DFT results

crystal	symmetry	system	functional	electronic heat capacity coefficient γ [mJ/(mol K²)]
Fe9 S4 Se4	I4/mmm, #139	-	PBEsol+DMFT	236.5
IrCo2Cu2Al	Imm2	at 3 GPa	PBEsol+DMFT	55.260
Co1 Fe3 Ta4	P4/mmm, #123	-	PBEsol+DMFT	75.408
Zr2Co2Li	Immm	-3% uniaxial strain along [010]	PBEsol+DMFT	13.150
TiAg2	P6/mmm	-	PBEsol+DMFT	7.458
CrCo	Pm-3m	-	PBEsol+DMFT	58.64
Fe3N	P6322	-	PBEsol+DMFT	53.08
Au1 Ni2 Zn1	Pmmn, #59	-	PBEsol+DMFT	9.856
LaNi2BiC	Cmcm	-	PBEsol+DMFT	8.665
CoCu2Al	C2/m	(010) surface, 5.4 Å film	PBEsol+DMFT	51.00
Hf6 In1 Mo3 Tl2	Cmmm, #65	-	PBEsol+DMFT	18.17
Cu3 Ni5	R3̄m, #166	-	PBEsol+DMFT	61.880
Al1 Fe1 N2 V6	Amm2, #38	-	PBEsol+DMFT	29.14
Ni1 Pt1 Sb2	P3̄m1, #164	-	PBEsol+DMFT	5.968
Co4 Sc3 Ta1	P4/mmm, #123	-	PBEsol+DMFT	25.560
HfNi4S4	I-42m	+0.5% biaxial strain in the (110) plane	PBEsol+DMFT	62.550
Ba2 O5 V2	P4/mmm, #123	-	PBEsol+DMFT	37.917
TiIrZn2	F-43m	-	PBEsol+DMFT	8.024
AlFe2Si	Fm-3m	-	PBEsol+DMFT	11.784
La1 N1 Ni1 Si1	P4/nmm, #129	(100)-oriented surface, slab thickness = 3.8 Å	PBEsol+DMFT	3.124
Al4 Fe1 Ni2	I4/mmm, #139	-	PBEsol+DMFT	20.195
Rh1 Zr8	I4/mmm, #139	-	PBEsol+DMFT	32.004
Ru1 Sn1	P6₃/mmc, #194	-	PBEsol+DMFT	4.528
ordered W₀.₅Mo₀.₅GeSi	P4/mmm, #123	(110)-oriented surface, slab thickness = 9.2 Å	PBEsol+DMFT	4.179
Zr2Cr2CN3	Imm2	on the lattice of Zr2Mo2CN3	PBEsol+DMFT	47.672
VCrNi8	P4/m	-	PBEsol+DMFT	41.31
Li1 O3 Ru1	Pnma, #62	-	PBEsol+DMFT	13.930
Co4 La1 Pb2 Y2	C2/m, #12	-	PBEsol+DMFT	51.867
Cu2PdCo4Ni	P4/mmm	-	PBEsol+DMFT	179.44
ordered Ta₀.₇₅Nb₀.₂₅As	C2, #5	-	PBEsol+DMFT	0.222
B2 CoHf	Pm-3m	on the lattice of CoIn	PBEsol+DMFT	7.654
Co6 Cr1 W1	Pmm2, #25	-	PBEsol+DMFT	47.944